Calculated properties

According to DFT-r2SCAN, Ca9Ru2O9 (space group I4/mmm) has a unit-cell volume (40 atoms) of 554.0 Å³. According to DFT-r2SCAN, Ta₂W₂Re₃Ni₂ (space group I4/mmm, #139) has a unit-cell volume of 264.6 Å³ and a number of formula units Z of 2. According to DFT-HSE06, Ag₂Al (space group P6̄2m, #189) has a unit-cell volume of 150.6 Å³ and a number of atoms in the cell of 9. At the r²SCAN+rVV10 level, FrCuMgSe₂ (space group Cmme, #67) shows a unit-cell volume (Z = 4) of 577.2 Å³. At the DFT-r2SCAN level, EuHfO₃ (space group I4/mcm, #140) shows a unit-cell volume of 271.2 Å³ and a number of atoms in the cell of 20. At the DFT-r2SCAN level, NbTa2SiC4 (space group P3m1) shows a unit-cell volume (8 atoms) of 105.1 Å³ and a volume per atom of 13.13 Å³. According to DFT-PBE, 2H-AuAlO2 (space group P63/mmc) has a unit-cell volume (Z = 2) of 92.02 Å³. According to MACE-MPA-0 (machine-learned potential), K₂CuCoH₆ (space group P3̄m1, #164) has a unit-cell volume (10 atoms) of 128.1 Å³. According to DFT-r2SCAN, WRu₂Be (space group Fm3̄m, #225) has a unit-cell volume (Z = 4) of 209.9 Å³. According to PW91, La4Hf3TiO14 (space group R-3m) has a unit-cell volume (hexagonal axes) of 932.4 Å³ and a number of atoms in the cell of 66. At the PBE+U level, K₂CrTa₅O₁₅ (space group Cmmm, #65) shows a unit-cell volume of 615.5 Å³ and a number of formula units Z of 2. According to DFT-PBEsol, DyZnSi (space group P6̄m2, #187) has a unit-cell volume (3 atoms) of 57.62 Å³. At the r²SCAN+U level, RbCoF₄ (space group P2₁/c, #14) shows a unit-cell volume of 179.3 Å³, a number of atoms in the cell of 12 and a volume per atom of 14.94 Å³. According to rVV10, Hf₂PtSe₆ (space group R3̄, #148) has a unit-cell volume (hexagonal axes) of 671.4 Å³, a number of atoms in the cell of 27 and a volume per atom of 24.87 Å³. According to r²SCAN+rVV10, HfTiS₄ (space group P3̄m1, #164) has a unit-cell volume of 124.9 Å³ and a number of atoms in the cell of 6. At the DFT-r2SCAN level, TiNbInC (space group P-6m2) shows a unit-cell volume of 122.4 Å³ and a number of formula units Z of 2. According to SevenNet-l3i5 (machine-learned potential), Ag₃O₂ (space group R3̄m, #166) has a unit-cell volume (hexagonal axes) of 274.0 Å³ and a number of formula units Z of 3. According to DFT-r2SCAN, Co₂NiMgC (space group P4/mmm, #123) (remark: doubtful: the cells may be in different spin or electronic states, so their differences needn't come from the stated change) has a unit-cell volume (5 atoms) of 52.58 Å³ and a volume per atom of 10.52 Å³. According to DFT-r2SCAN, Sc6V24C25 (space group C2/m) has a unit-cell volume (Z = 2) of 1141 Å³ and a volume per atom of 10.37 Å³. According to PET-MAD-S 1.6 (machine-learned potential), Cs2AuSbCl6 (space group P4/mmm) has a unit-cell volume (10 atoms) of 319.6 Å³ and a volume per atom of 31.96 Å³. According to RPBE+SOC, TiAl₃ (space group P4/mmm, #123) has a unit-cell volume of 67.28 Å³ and a number of formula units Z of 1. At the DFT-r2SCAN level, Ti₉S₂ (space group I4₁/amd, #141) shows a unit-cell volume of 1418 Å³ and a number of atoms in the cell of 88. At the DFT-PBEsol level, K4HI3 (space group P4/mmm) shows a unit-cell volume of 318.2 Å³ and a number of formula units Z of 1. At the DFT-PBEsol level, NaLiNb₂O₆ (space group R3, #146) shows a unit-cell volume (hexagonal axes) of 340.2 Å³ and a number of formula units Z of 3.